Within r2SCAN+D3(BJ), triclinic C11H20P2O3 (P1) (remark: doubtful: the cell isn't fully relaxed; without LO-TO splitting) is found to have an ω_max(Γ) of 3143 1/cm.